L10 PdPt (P4/mmm) was studied in DFT (LDA), where its unit-cell volume equals 28.90 Å³ and its number of formula units Z equals 1.
scheelite-type sodium rhenate(VII) was studied in DFT-r2SCAN, where its unit-cell volume equals 329.6 Å³ and its number of formula units Z equals 4.